MgAg4O6 (space group R-3m) by DFT (r2SCAN) => effective mass of conduction electrons within the a–b plane 1.1 m0, m_e* along c 1.9 m0